Computed values

| Crystal | Space group | Theory | Result |
|---|---|---|---|
| K$_{2}$TlCaCl$_{6}$ | P2$_{1}$/c, No. 14 | r²SCAN+rVV10 | VBM-referenced center of mass of the occupied Cl 3p partial DOS -2.48 eV |
| CsInGa$_{2}$I$_{8}$ | R$\bar{3}$, No. 148 | r²SCAN+rVV10 | VBM-referenced center of mass of the occupied Ga 4s partial DOS -7.28 eV; Ga 4p electron count per atom (filled states) 1.8; I 5p electron count per atom (filled states) 5.2; VBM-referenced center of mass of the occupied I 5p partial DOS -1.87 eV |
| PuTiBr$_{6}$ | C2/m, No. 12 | r²SCAN+U+rVV10 | VBM-referenced center of mass of the occupied Br 4p partial DOS -2.94 eV |
| Tl$_{2}$CdI$_{2}$Cl$_{2}$ | I4/mmm, No. 139 | r²SCAN+rVV10 | VBM-referenced center of mass of the occupied I 5p partial DOS -0.77 eV; Cl 3p electron count per atom (filled states) 5.6; VBM-referenced center of mass of the occupied Cl 3p partial DOS -2.43 eV |